With r2SCAN+rVV10, we obtain for Zn₂TeSe [R3m, rhombohedral] a net spin moment of 0.00 μ_B/atom.